When Dy(OH)2Cl [P21/m] (at 300 K) is calculated with r2SCAN+rVV10, the frequency ω at which the normalized cumulative κL of 100 nm grains reaches 50% is 70 cm^-1. When monoclinic ZrRu3Ge2Si2 [Pm] is calculated with GGA-PBEsol, the Debye temperature from elastic constants is 261.9 K.